First-principles data

According to r²SCAN, KCoZrS3 (space group P2_1/m) has a me* (DOS) of 0.94 m₀, an electron effective density of states (Nc) at 300 K of 2.3e+19 cm^-3, a spacing of the two lowest conduction bands in the spin channel of the CBM of 0.26 eV, a mh* of 5.6 m₀, a hole DOS effective mass of 11 m₀ and an effective density of states at the valence band edge at 300 K of 8.9e+20 cm^-3.
According to r²SCAN, Ba2InTaO6 (space group Fm-3m) has a me* (DOS) of 8.7 m₀, an electron effective density of states (Nc) at 300 K of 6.4e+20 cm^-3, an energy separation between the two lowest conduction bands of 0.00 eV, a mh* of 2.1 m₀, a hole DOS effective mass of 7.1 m₀ and an effective density of states at the valence band edge at 300 K of 4.7e+20 cm^-3.
According to r2SCAN+rVV10, Rb2BaCeS4 (space group Imma) has a me* (DOS) of 24 m₀, an electron effective density of states (Nc) at 300 K of 2.9e+21 cm^-3, an energy separation between the two lowest conduction bands of 0.00 eV, a mh* of 1.2 m₀, a hole DOS effective mass of 1.1 m₀ and an effective density of states at the valence band edge at 300 K of 3e+19 cm^-3.
At the r2SCAN+rVV10 level, C16H34Cu2N8O2PtS4 (space group P-1) shows a me* (DOS) of 7.5 m₀, an electron effective density of states (Nc) at 300 K of 5.1e+20 cm^-3, a spacing of the two lowest conduction bands in the spin channel of the CBM of 0.12 eV, a ΔE from CBM to opposite-spin CBM of 0.24 eV, a mh* of 17 m₀ and a hole DOS effective mass of 6.6 m₀.
According to r2SCAN+rVV10, Fr2LiHoBr6 (space group Fm-3m) has a me* (DOS) of 3.5 m₀, an electron effective density of states (Nc) at 300 K of 1.7e+20 cm^-3, an energy separation between the two lowest conduction bands of 0.00 eV, a mh* of 1.7 m₀, a hole DOS effective mass of 6.7 m₀ and an effective density of states at the valence band edge at 300 K of 4.4e+20 cm^-3.
At the r²SCAN level, CeHf3O8 (space group P1) shows a me* (DOS) of 42 m₀, an electron effective density of states (Nc) at 300 K of 6.9e+21 cm^-3, an energy separation between the two lowest conduction bands of 0.03 eV, a mh* of 2.7 m₀, a hole DOS effective mass of 3.6 m₀ and an effective density of states at the valence band edge at 300 K of 1.7e+20 cm^-3.
According to r2SCAN+U, Ra3MnO5 (space group I4/mcm) has a me* (DOS) of 31 m₀, an electron effective density of states (Nc) at 300 K of 4.4e+21 cm^-3, a spacing of the two lowest conduction bands in the spin channel of the CBM of 0.00 eV, a mh* of 2.5 m₀, a hole DOS effective mass of 2.9 m₀ and an effective density of states at the valence band edge at 300 K of 1.3e+20 cm^-3.
At the r²SCAN level, Na2TlGdO4 (space group Fmmm) shows a me* (DOS) of 0.37 m₀, an electron effective density of states (Nc) at 300 K of 5.6e+18 cm^-3, a spacing of the two lowest conduction bands in the spin channel of the CBM of 3.04 eV, a mh* of 3.5 m₀, a hole DOS effective mass of 5.6 m₀ and an effective density of states at the valence band edge at 300 K of 3.3e+20 cm^-3.
At the r²SCAN level, Li4BiScO6 (space group C2) shows a me* (DOS) of 0.76 m₀, an electron effective density of states (Nc) at 300 K of 1.7e+19 cm^-3, an energy separation between the two lowest conduction bands of 3.35 eV, a mh* of 2.6 m₀, a hole DOS effective mass of 4.6 m₀ and an effective density of states at the valence band edge at 300 K of 2.5e+20 cm^-3.
At the r2SCAN+rVV10 level, Ag3SbBr2Cl6 (space group C2/m) shows a me* (DOS) of 2.0 m₀, an electron effective density of states (Nc) at 300 K of 7e+19 cm^-3, an energy separation between the two lowest conduction bands of 2.78 eV, a mh* of 1.5 m₀, a hole DOS effective mass of 3.5 m₀ and an effective density of states at the valence band edge at 300 K of 1.7e+20 cm^-3.
At the r2SCAN+rVV10 level, C20H40CuN6O8 (space group P-1) shows a me* (DOS) of 7.0 m₀, an electron effective density of states (Nc) at 300 K of 4.6e+20 cm^-3, a spacing of the two lowest conduction bands in the spin channel of the CBM of 0.76 eV, a ΔE from CBM to opposite-spin CBM of 0.80 eV, a mh* of 12 m₀ and a hole DOS effective mass of 5.3 m₀.
According to r2SCAN+rVV10, Tl2PtI4 (space group P4/mmm) has a me* (DOS) of 0.66 m₀, an electron effective density of states (Nc) at 300 K of 1.4e+19 cm^-3, an energy separation between the two lowest conduction bands of 2.19 eV, a mh* of 0.53 m₀, a hole DOS effective mass of 0.50 m₀ and an effective density of states at the valence band edge at 300 K of 8.8e+18 cm^-3.